Calculated properties

At the DFT-PBEsol level, Ni5Zn (space group Cmmm) shows an average DOS within approximately ±0.2 eV of the Fermi level of 1.266 states/eV per atom, a DOS spin polarization near EF of -58.28 %, a maximum spin magnetic moment on a single atom of 0.415 μB, a MCA energy (positive for easy-axis anisotropy) of -0.009 meV/atom, a magnetocrystalline anisotropy constant K (K > 0 for an easy axis) of -0.140 MJ/m³ and an orbital moment m_orb of the most strongly magnetic element of 0.030 μB. At the r²SCAN with HSE06 band edges level, interstitial F in alpha-KHF2 (space group I4/mcm) (in the growth that favours it most) shows a defect formation energy at the valence band maximum (q = +1) of 0.41 eV, a defect formation energy at the valence band maximum (q = 0) of 1.62 eV and a defect formation energy at the valence band maximum (q = -1) of 5.08 eV. According to DFT (r2SCAN), La3AsO6 (space group Cmc21) has an upper bound on the polarization switching barrier of 171 meV/atom, an upper bound on the polar well depth of 171 meV/atom, an upper bound on the theoretical polarization switching field of 130 MV/cm and a nonpolar reference energy per atom above the polar state of 171 meV/atom. At the DFT (r2SCAN) level, Li3GaGeO5 (space group Pna21) shows an elastic stiffness constant C11 of 153 GPa, an elastic stiffness constant C12 of 58.2 GPa, an elastic stiffness constant C13 of 51.7 GPa, an elastic stiffness constant C22 of 134 GPa, an elastic stiffness constant C23 of 49.1 GPa and an elastic stiffness constant C33 of 155 GPa. According to hybrid DFT (HSE06), In2CdGeSb4 (space group I-42m) has a calculated Eg of 0.21 eV. At the r²SCAN+U+rVV10 level, TiPb2CsCl8 (space group P-1) shows a ⟨μ_spin(Ti)⟩ including induced moments of 1 μB. At the r²SCAN+rVV10 level, C12H34Cl2N4O2P2Pt (space group P-1) shows a n(C 2p) per atom summed over filled states of 3.1, an occupied C 2p band center relative to the valence band maximum of -4.66 eV, a n(P 3p) per atom summed over filled states of 2.4, an occupied P 3p band center relative to the valence band maximum of -3.39 eV, a n(O 2p) per atom summed over filled states of 5.0 and an occupied O 2p band center relative to the valence band maximum of -3.69 eV. According to DFT (r2SCAN), Y2AgAl8 (space group P4/mmm) has a Vzz(Y) of -0.04 ×10²¹ V/m², an yttrium electric field gradient (EFG) asymmetry parameter of 0.00, a Vzz(Ag) of 1.68 ×10²¹ V/m² and a silver electric field gradient (EFG) asymmetry parameter of 0.00. At the DFT (r2SCAN) level, Sb-site As in Y4SiSb2 (space group I-42d) (site fraction 1/8) shows an average DOS within approximately ±0.4 eV of the Fermi level of 0.767 states/eV per atom. According to DFT (r2SCAN), Sc4MgIr2Zn (space group R-3m) (remark: metallic, and in good metals electrons carry most of the heat) has a ratio of bulk to shear moduli (K/G) of 2.92, a vl of 4.75 km s⁻¹, a speed of sound (transverse waves) of 2.30 km s⁻¹, a Debye-averaged speed of sound of 2.59 km s⁻¹, a θ_Debye of 294 K and a theoretical minimum κL of 0.76 W/m-K. At the PBEsol + SOC level, Hf6RhSb2 (space group P-62m) shows a superconducting energy gap of 0.016 meV, a London penetration depth λL of 68 nm, a coherence length of 3900 nm, an electronic heat capacity coefficient renormalised by electron-phonon coupling of 16 mJ/(K² mol of formula units), a N(EF) for both spins of 0.55 per eV per atom and an ωp of 3.4 eV. At the DFT (r2SCAN) level, Ni9ScGe2 (space group P4/mmm) shows a magnetization of 0.080 T and a DOS spin polarization at EF of -57 %.